Computed values

Formula, Space group, System, Theory, Remark, Result
monoclinic Li₃Sb₂(PO₄)₃, P2₁/c, -, r2SCAN meta-GGA, -, nearest neighbours (P–O) 1.49 Å; nearest neighbours (Li–O) 1.92 Å; nearest neighbours (Sb–O) 2.02 Å
trigonal cesium lithium rhenium oxide Cs₂Li₄ReO₆, P3̄m1, using the Cs₂Li₄UO₆ cell parameters, r2SCAN meta-GGA, doubtful: two programs disagree under PBEsol, largest spin moment on one atom 0.450 μB
Cd2Pb2S2SeTe, Amm2, on the lattice of Cd2Hg2S2SeTe, r2SCAN meta-GGA, -, hole mass (harmonic mean over directions) 0.410 m_e
monoclinic samarium oxymolybdate, -, -, r2SCAN meta-GGA, -, electron effective mass 9.50 electron masses